r2SCAN predicts that TiSnSe2 in R-3m, #166 has a shear modulus of 20.3 GPa, an elastic modulus of 53.3 GPa, a Poisson coefficient of 0.31, a ρ of 5.57 g/cc, an inverse volume compressibility of 46.1 GPa and an A_U of 4.0. In the lab, C (graphite, P63/mmc) shows a density of 2.267 g/cm³ (288 K, natural mineral). r2SCAN predicts that BC8 carbon has a ρ of 3.567 g/cc, a mean nearest-neighbour distance of 1.450 Å, a lattice constant a of 4.473 Å and a closest interatomic contact involving carbon of 1.450 Å. the study of a defect (r²SCAN, against HSE06's band edges) gives S_{i} in MgHgSi2P4 in I-4, #82 a defect formation energy for a midgap Fermi level, minimized over the allowed atomic chemical potentials of 3.01 eV and an interstitial E_f at E_F = E_g/2 (elemental chemical potential) of 1.33 eV. r2SCAN gives Zn2MnSe3 in Cc, #9 an effective mass of electrons of 0.23 m₀. r2SCAN predicts that Y4IrCu3 in Pmm2 has an Y 4d PDOS at E_F (states/eV/Y atom) of 0.87, an Ir 5d PDOS at E_F (states/eV/Ir atom) of 0.22 and a Cu 3d PDOS at E_F (states/eV/Cu atom) of 0.072. r²SCAN+rVV10 gives KCuTeSe3 in P21/m a density of states at the Fermi energy including spin-orbit interaction of 0.15 per eV per atom. r²SCAN with HSE06 band edges predicts that N_{Sn} in MgAgAs-type hafnium nickel stannide (remark: further charges may be stable) has a N_unpaired (q = +1) of 0.00, a N_unpaired (q = 0) of 1 and a N_unpaired (q = -1) of 0.00. r²SCAN with HSE06's shift predicts that glassy Si44Se56 (remark: a learned potential made the glass) has a refractive index at 1550 nm of 2.333.